Computed values

Tl2AlF5 (Cmcm, orthorhombic), hole carriers | HSE06 + spin-orbit coupling | Seebeck coefficient (1e+18 cm⁻³ doping, 900 K): 689 μV K⁻¹ | Seebeck coefficient (1e+19 cm⁻³ doping, 900 K): 491 μV K⁻¹ | Seebeck coefficient (1e+20 cm⁻³ doping, 900 K): 297 μV K⁻¹ | Seebeck coefficient (1e+21 cm⁻³ doping, 900 K): 127 μV K⁻¹
GdBi2O4I (P4/mmm, tetragonal), at 600 K | r2SCAN | lattice thermal conductivity: 2.7 W/mK | isotope-pure lattice thermal conductivity (LTC): 2.7 W/mK | lattice thermal conductivity at a crystallite size of 100 nm: 2.3 W/mK | lattice thermal diffusivity: 1.3 mm²/s | volumetric specific heat at constant volume: 2.12 MJ/(m³ K) | anharmonic phonon linewidth as a percentage of phonon frequency (weighted by heat capacity): 7.1